DFT (PBE) run on Sr2RuNbO6 (P4/mmm) (remark: doubtful) finished: magnetic moment = 1.12 μB per formula unit
r2SCAN meta-GGA run on Al2LaO6Y (Imm2) finished: magnetic moment = 0.00 μB per formula unit
DFT (PBEsol) run on BiKO6Ti2 (P4mm) finished: magnetic moment = 0.00 μB per formula unit
r2SCAN meta-GGA run on Co2Ir2Ni5 (P-1) finished: magnetic moment = 8.69 μB per formula unit